At the r²SCAN with spin–orbit coupling level, tetragonal BaSrAg₂Se₂F₂ (No. 99) shows a r2SCAN Eg w/ SOC of 1.53 eV.

At the PBEsol level, rhombohedral Hf₄Zr₃C₇ (No. 166) shows a near-Fermi-level density of states (DOS, window half-width ≈ 0.4 eV) of 0.154 states/eV per atom.

At the r²SCAN with spin–orbit coupling level, Ag5InF8 (C2/m) (remark: The undoped crystal's own electrons and holes change the coefficient by 10 μV/K or more up to 10¹⁸ per cm³ at 600 K and up to 10²⁰ at 900 K, and the second set's often at heavier doping and lower temperature too. Those values, of which some even have their sign reversed, hang on the gap, and on giving electrons and holes the same relaxation time. r2SCAN usually makes a gap too narrow. HSE06 gives these bands a gap of 2.23 eV; The holes are so heavy that they may hop rather than move in bands, which the calculation assumes) shows a relaxation-time-normalized electrical conductivity of the undoped crystal along its most conductive axis at 600 K of 0.0063 ×10¹⁸ per Ω m s, a relaxation-time-normalized electrical conductivity of the undoped crystal along its most conductive axis at 900 K of 0.15 ×10¹⁸ per Ω m s, a σ2/τ (undoped, 600 K) of 0.0056 ×10¹⁸ per Ω m s, a σ2/τ (undoped, 900 K) of 0.14 ×10¹⁸ per Ω m s, a σ/τ (no doping, third principal direction, T = 600 K) of 0.0048 ×10¹⁸ per Ω m s and a σ/τ (no doping, third principal direction, T = 900 K) of 0.12 ×10¹⁸ per Ω m s.

According to r²SCAN+U+rVV10, Co3Mn4O14 (Cc) (remark: the magnetic order is undecided) has a total magnetic moment per atom of 0.62 μ_B/atom.

According to r2SCAN, a (102) slab of tetragonal bismuth copper oxyselenide (BiCuOSe) (No. 129) (terminated by CuO over Se) has a shift of the outer O atoms toward the vacuum, relative to the slab midplane of -0.18 Å and a shift of the outer Cu atoms toward the vacuum, relative to the slab midplane of -0.72 Å.

At the r²SCAN+rVV10 level, trigonal RbPbMgCl₆ (No. 163) shows a convex hull distance ΔE_hull of 90 meV per atom, a cohesive energy of 3.23 eV atom⁻¹, a density of 3.15 g/cm³ and a SOC-corrected formation energy of -1.684 eV atom⁻¹.

According to r2SCAN, tetragonal Ti₂Rh₂CoCuAl₂ (No. 115) has an average volume per atom of 13.6 Å^3/atom.

According to r²SCAN+rVV10, triclinic C₁₃H₁₂AgN₃S₂ (No. 2) has a bulk modulus B0 of 14 GPa.